Simulation summary

## BiInTe2 (R3m, rhombohedral)
r2SCAN+rVV10 results
vibrational entropy (50 K): 51.6 J/(mol K)
vibrational entropy (100 K): 108.4 J/(mol K)
vibrational entropy (200 K): 174.0 J/(mol K)
vibrational entropy (298 K): 213.2 J/(mol K)
vibrational entropy (600 K): 282.8 J/(mol K)
vibrational entropy (1000 K): 333.6 J/(mol K)

## perovskite TmCrO3
r2SCAN+U results
vibrational entropy (50 K): 5.5 J/(mol K)
vibrational entropy (100 K): 21.0 J/(mol K)
vibrational entropy (200 K): 57.5 J/(mol K)
vibrational entropy (298 K): 91.0 J/(mol K)
vibrational entropy (600 K): 165.5 J/(mol K)
vibrational entropy (1000 K): 226.0 J/(mol K)

## TiAuAl (F-43m, cubic)
r²SCAN results
vibrational entropy (50 K): 7.2 J/(mol K)
vibrational entropy (100 K): 25.2 J/(mol K)
vibrational entropy (200 K): 60.6 J/(mol K)
vibrational entropy (298 K): 86.4 J/(mol K)
vibrational entropy (600 K): 136.2 J/(mol K)
vibrational entropy (1000 K): 173.7 J/(mol K)

## Sm2MgGe2 (P4/mbm, tetragonal)
r²SCAN results
vibrational entropy (50 K): 18.5 J/(mol K)
vibrational entropy (100 K): 64.0 J/(mol K)
vibrational entropy (200 K): 135.0 J/(mol K)
vibrational entropy (298 K): 181.5 J/(mol K)
vibrational entropy (600 K): 267.0 J/(mol K)
vibrational entropy (1000 K): 330.0 J/(mol K)